First-principles data

Crystal & Space group & Functional & Remark & Result \\
\hline
BaZrN₂ & P4/nmm & hybrid DFT (HSE06) & - & unit cell volume (8 atoms) 144.8 Å³; volume per atom 18.10 Å³ \\
PbAs₂S₄ & R3̄m & r²SCAN+rVV10 & - & unit cell volume (hexagonal axes) 457.4 Å³; number of formula units Z 3; volume per atom 21.78 Å³ \\
mercuric telluride & Pnma & r²SCAN+D3(BJ) & - & unit cell volume (8 atoms) 266.7 Å³ \\
SrInFeF₆ & P3m1 & SevenNet-0 (machine-learned potential) & - & unit cell volume 124.5 Å³; number of formula units Z 1 \\
antifluorite magnesium germanide & - & DFT (PBEsol) & - & unit cell volume (12 atoms) 258.3 Å³ \\
Zr3In2Al & P4/mmm & hybrid DFT (HSE06) & - & unit cell volume 125.6 Å³; number of atoms in the cell 6 \\
Th3P4-type La₃S₄ & - & PBE+D3 & - & unit cell volume 644.6 Å³; number of formula units Z 4 \\
Bi2MgSe4 & R-3m & r²SCAN+rVV10 & - & unit cell volume (hexagonal axes, 21 atoms) 560.1 Å³ \\
VNb₃C₂N₂ & P3m1 & DFT (PBEsol) & - & unit cell volume 83.47 Å³; number of atoms in the cell 8; volume per atom 10.43 Å³ \\
HfNb3Zn4 & I4/mmm & DFT-LDA & - & unit cell volume 247.9 Å³; number of formula units Z 2 \\
InSbTeO₆ & P312 & DFT-LDA & doubtful: it relaxed to a cell whose proportions differ from the given one's by over 8% & unit cell volume (9 atoms) 137.7 Å³; volume per atom 15.30 Å³ \\
V₂FeSi₂ & C2/m & DFT (r2SCAN) & - & unit cell volume (20 atoms) 256.6 Å³ \\